Computed values

crystal; space group; theory; remark; energy of mixing from PdS2 and PtS2 in the P-3m1 structure [meV/atom]
PdPtS4; P2/m; SevenNet-0 (machine-learned potential); doubtful: it includes the strain energy of another functional's geometry; -3.615